Simulation summary

According to r²SCAN, Ba2Au2Sn (No. 71) has a C11 of 74.7 GPa, a C12 of 34.8 GPa, a C13 of 34.5 GPa, a C22 of 58.1 GPa, a C23 of 30.7 GPa and a C33 of 75.2 GPa.

At the r²SCAN level, W2Al2SO7 (Imm2) shows a volume per atom of 11 Å3/atom.

At the r2SCAN+U and HSE06 level, InAlCrF6 (C2) shows a highest polar LO phonon frequency of 658 cm^-1.

According to r2SCAN+rVV10, Po (No. 221) has a mean Bader effective charge QB of Po of 0.00 e.

At the r²SCAN level, Ni15Zn4Al (No. 123) shows an Al local moment of -0.03 μB.

At the r²SCAN level, La5PtCu2 (No. 140) shows a spontaneous magnetization of 0.10 T and a spin polarization at the Fermi level of 9 %.

According to HSE06 + SOC, SrYAuTe3 (No. 11) has an intrinsic carrier density at 600 K of 1.1e+16 cm⁻³ and an intrinsic carrier density at 900 K of 2.9e+17 cm⁻³.

According to r2SCAN shifted to the HSE06 gap, Cu3In2GaSe6 (No. 5) has a computed onset energy in excess of the band gap Eg of 0.03 eV, an absorption threshold for vertical transitions at α = 10 μm⁻¹ of 2.17 eV, a linear absorption coefficient (direct transitions, 589 nm) of 9.4 per μm and a theoretical maximum power conversion efficiency of a 0.5 μm thick solar cell from direct absorption of 30.0 %.

At the revM06 level, Li3AcSb2 (No. 164) shows a computed E_gap of 1.8 eV.

According to optB86b-vdW+U, MgZnSSe (No. 160) (under biaxial strain of -2.4% in the (10-10) plane, other dimensions fixed) has a strain energy Es of 12.10 meV per atom and an avg. in-plane stress (+ = tension) of -3.581 GPa.

According to r2SCAN+rVV10 with HSE06 band edges, rhombohedral LaCuO2 (01-12) covered by monoclinic Ba2Bi2O5 (100) has a valence band lineup (film measured from the substrate) of -0.10 eV and a conduction band lineup (film measured from the substrate) of -1.19 eV.

At the r2SCAN+rVV10 level, SiB2O5 (P21) shows a theoretical density of 2.37 g/cm^3, a decomposition energy (negative if stable) of 85 meV per atom and an atomization energy per atom of 6.63 eV/atom.

At the r2SCAN+rVV10 level, BiGeTe3 (P-31m) shows an E_hull of 0.0 meV per atom, an atomization energy per atom of 3.01 eV/atom, a theoretical density of 6.48 g/cm^3 and a ΔHf (incl. SOC) of -0.147 eV/atom.

At the the RPA on a reaction (on r2SCAN's orbitals) level, ZnSnSbP (Cc) shows a RPA energy change ΔE on decomposition yielding solid Zn of 0.16 eV per Zn atom.

At the r²SCAN level, GeSi2As4 (I-42m) shows a per-atom electron population of the occupied Ge(4s) states of 1.4, a Ge 4s-band center vs. VBM (occupied states) of -9.54 eV, a per-atom electron population of the occupied Ge(4p) states of 2.5, a per-atom electron population of the occupied Si(3p) states of 2.5, a per-atom electron population of the occupied As(4s) states of 1.7 and an As 4s-band center vs. VBM (occupied states) of -10.95 eV.

At the HISS+SOC level, Pb5S4Se (R-3m) shows a volume per atom of 27 Å3/atom.

According to r2SCAN+rVV10, P-4m2 HgCdTe2(001) [zincblende (100)] on I4/mmm Ba2SnO4(001) has an ideal work of separation of 0.39 J/m2, a smallest cross-interface atomic separation of 2.24 Å and an interface dipole of 1.25 eV.

At the r²SCAN level, NiIrZnIn (No. 216) shows a Ni-projected spin moment magnitude from a calculation with spin-orbit coupling of 0.19 μB and a total spin moment M_spin with spin–orbit coupling (SOC) of 0.21 μB per formula unit.

At the r2SCAN + SOC level, BeCdGe2As4 (No. 82) shows a depth of the split-off band below the valence-band maximum of 0.31 eV, an energy separation of the spin-split valence bands of 0.00 meV, a spin-splitting parameter α of the valence band of 0.07 eV Å, a spin-orbit-induced spin splitting in the conduction band of 0.00 meV and a coefficient α of the linear-in-k spin splitting in the conduction band of 0.12 eV Å.

According to r²SCAN, Pr2Ga (No. 62) has an average Bader volume of Pr of 26.5 Å3 and an average Bader volume of Ga of 33.8 Å3.

According to HSE, InPbSb2 (R-3m) has a bulk modulus B of 53 GPa.

At the r2SCAN+SOC level, Pd3AgCu2 (No. 123) shows a formation energy of -0.1 eV/atom.

According to r2SCAN with HSE06 band edges, Mg vacancy in MgSnN2 (Pna21) (in equilibrium with the phases into which the crystal would decompose) has a formation energy at the VBM for charge state +4 of 3.79 eV, a formation energy at the VBM for charge state +3 of 4.07 eV, a formation energy at the VBM for charge state +2 of 3.70 eV and a formation energy at the VBM for charge state -2 of 8.82 eV.

At the r²SCAN level, a (110) slab of Hg2As3Br (No. 15) (slab thickness = 12.1 Å) shows a surface energy per unit area of 0.3 J/m2.